Calculated properties

| Compound | Symmetry | System | Functional | Remark | Result |
|---|---|---|---|---|---|
| C₃Ni₃Sc₄Y₂ | C2/c | - | r²SCAN | - | 4d orbital population per Y atom (occupied states) 2.0; 3d orbital population per Sc atom (occupied states) 1.8; scandium 3d band centre (filled states only, Fermi level at zero) -2.14 eV; 3d orbital population per Ni atom (occupied states) 8.9; nickel 3d band centre (filled states only, Fermi level at zero) -1.64 eV; 2p orbital population per C atom (occupied states) 3.4 |
| FeLaSi₂ | P2₁/m | - | r²SCAN | - | d ln μ/d ln V of the magnetic moment μ 2.12; bulk modulus B 93.8 GPa |
| Ga₂Ni₄YZr | P6̄m2 | - | r²SCAN | - | CIELAB lightness 75; CIELAB a* 0.00; CIELAB yellow-blue coordinate b* 2; chroma C* 2 |
| P₄RuSi₄ | P1 | - | r²SCAN | - | Ru-projected mean phonon frequency 210 1/cm; Si-projected mean phonon frequency 350 1/cm; P-projected mean phonon frequency 338 1/cm |
| La₃Ru₇ | R3̄m | - | r²SCAN | - | volume per atom 18.6 A^3/atom |
| Fe₂O₂₄P₆TeV₃ | P1 | - | r2SCAN+U | - | 3d orbital population per Fe atom (occupied states) 6.1; VBM-referenced center of mass of the occupied Fe 3d partial DOS -3.86 eV; 3d orbital population per V atom (occupied states) 3.0; VBM-referenced center of mass of the occupied V 3d partial DOS -2.98 eV; 3p orbital population per P atom (occupied states) 1.0; VBM-referenced center of mass of the occupied P 3p partial DOS -6.73 eV |
| B2 RuAl | Pm-3m | - | AM05 | - | magnetic moment per atom 0.00 μ_B/atom |
| SiGe7 | P-4m2 | at 8 GPa | Tersoff (force field) | - | lowest optical phonon frequency at Γ (imaginary shown as negative) 102.8 1/cm |
| La₄MoSbSe₂ | P2/m | - | HSE | - | calculated band gap Eg 0.00 eV |
| Cs₂O₃Se | P3̄m1 | - | r²SCAN | - | K0 22 GPa |
| InPdSr | Pnma | V_In⁰ center, In-rich | r²SCAN | - | unrelaxed E_form 2.04 eV; Δμ_tot 0.0 μ_B |
| C₄TaTi₃ | Cmmm | - | PET-OMat-S (machine-learned potential) | - | lowest optical phonon frequency at Γ (imaginary shown as negative) 171.9 1/cm |
| Al₁₁GeZr₄ | Pmmm | - | r²SCAN | - | Al–Al nearest-neighbor distance 2.83 Å; Al–Ge nearest-neighbor distance 2.83 Å; Zr–Al nearest-neighbor distance 2.83 Å; Zr–Ge nearest-neighbor distance 2.83 Å |
| Br₆CrLi₂Tl | R3 | - | r2SCAN+U+rVV10 | - | distance to the convex hull 69 meV/atom; density 4.70 g cm⁻³; ΔEf with SOC -1.201 eV per atom |
| wurtzite GaN | P6₃mc | Cd_Ga–Al_Ga | r²SCAN | - | binding energy of the complex for Al_Ga⁰ + Cd_Ga⁰ -> (Al_Ga–Cd_Ga)⁰ (positive means attraction) 0.04 eV; binding energy of the complex for Al_Ga⁰ + Cd_Ga⁻ -> (Al_Ga–Cd_Ga)⁻ (positive means attraction) 0.05 eV |
| Cr₃Ge₂V₃ | R32 | - | a calculation of the electrons' pair interaction (RPA screening on LDA's bands, with Morel-Anderson retardation) | - | Coulomb pseudopotential μ* for a phonon energy of 25 meV 0.08 |
| GeZr | Fm3̄m | - | HSE | - | DOS near EF (about ±0.2 eV) 0.176 states/eV per atom; average Fermi velocity 6.139 10⁵ m/s |
| AgBiO₆Y₂ | R3 | - | r²SCAN | - | distance to the convex hull 82 meV/atom; E_coh per atom 5.30 eV per atom; density 6.63 g cm⁻³; ΔEf with SOC -2.208 eV per atom |
| Bi₄La₂O₉ | C2 | - | r²SCAN | - | volume per atom 16.8 A^3/atom |
| BiZnF5 | C2/c | holes | HSE06 + SOC | - | largest ratio of power factor to scattering time at 300 K 25 ×10¹⁰ W/(m K² s); largest ratio of power factor to scattering time at 600 K 41 ×10¹⁰ W/(m K² s); largest ratio of power factor to scattering time at 900 K 50 ×10¹⁰ W/(m K² s) |
| CuFr₅O₂Po | P4/mmm | - | GGA-PBEsol | - | lowest optical phonon frequency at Γ (imaginary shown as negative) 25.75 1/cm |
| CrPd₂Rh | P4/mmm | - | r²SCAN | - | plasma energy ħω_p 5.26 eV; Fermi velocity vF (rms) 3.53 ×10⁵ m/s; figure of merit ρ0λ 6.80 ×10⁻¹⁶ Ω m²; lowest free-carrier plasma energy 5.15 eV; maximum Drude plasma frequency 5.48 eV; ρλ product along the best axis 6.21 ×10⁻¹⁶ Ω m² |
| FeGaO₆Sb | C2/c | - | r2SCAN+U | without LO-TO splitting | highest Γ-point phonon frequency 732 1/cm |
| S₂Sr₃Te | P3̄m1 | on the lattice of Ba3S2Te | SOGGA11-X | - | calculated minimum direct band gap 4.249 eV |